Calculated properties

Ag2Mg3Sc4 (space group C2/m) by r²SCAN -> worst-axis resistivity scaling figure of merit ρ_0 × λ 39.7 ×10⁻¹⁶ Ω m²
Pt3RuNb4 (space group Pmmm) by r²SCAN -> worst-axis resistivity scaling figure of merit ρ_0 × λ 8.82 ×10⁻¹⁶ Ω m²
Ti3VN4 (space group Cmmm) by r²SCAN -> worst-axis resistivity scaling figure of merit ρ_0 × λ 18.3 ×10⁻¹⁶ Ω m²
ZnZr6N (space group P-1) by r²SCAN -> worst-axis resistivity scaling figure of merit ρ_0 × λ 28.2 ×10⁻¹⁶ Ω m²
Zr5C4N (space group Immm) by r²SCAN -> worst-axis resistivity scaling figure of merit ρ_0 × λ 26.0 ×10⁻¹⁶ Ω m²
SnZn3Au4Ca2 (space group P-4m2) by r²SCAN -> worst-axis resistivity scaling figure of merit ρ_0 × λ 27.8 ×10⁻¹⁶ Ω m²
In2CoY (space group Cmcm) by r²SCAN -> worst-axis resistivity scaling figure of merit ρ_0 × λ 40.4 ×10⁻¹⁶ Ω m²
Al3Ir (space group P6_3/mmc) by r²SCAN -> worst-axis resistivity scaling figure of merit ρ_0 × λ 34.5 ×10⁻¹⁶ Ω m²
Sc3YP4 (space group Cmmm) by r²SCAN -> worst-axis resistivity scaling figure of merit ρ_0 × λ 69.3 ×10⁻¹⁶ Ω m²
CaMg3Au4 (space group P4/mmm) by r²SCAN -> worst-axis resistivity scaling figure of merit ρ_0 × λ 11.4 ×10⁻¹⁶ Ω m²
GaZnAg2Ca4 (space group R-3m) by r²SCAN -> worst-axis resistivity scaling figure of merit ρ_0 × λ 17.4 ×10⁻¹⁶ Ω m²
Ir3Rh4Mn2 (space group C2/m) by r²SCAN -> worst-axis resistivity scaling figure of merit ρ_0 × λ 16.6 ×10⁻¹⁶ Ω m²
Ga4Ag8Mg (space group C2/m) by r²SCAN -> worst-axis resistivity scaling figure of merit ρ_0 × λ 14.1 ×10⁻¹⁶ Ω m²
ZnF3 (space group R-3c) by r²SCAN -> worst-axis resistivity scaling figure of merit ρ_0 × λ 47.1 ×10⁻¹⁶ Ω m², spin polarization of the current -100 %
Ni2As (space group Cmc2_1) by r²SCAN -> worst-axis resistivity scaling figure of merit ρ_0 × λ 23.8 ×10⁻¹⁶ Ω m²
Pd8ZnSi2 (space group C2/m) by r²SCAN -> worst-axis resistivity scaling figure of merit ρ_0 × λ 13.8 ×10⁻¹⁶ Ω m²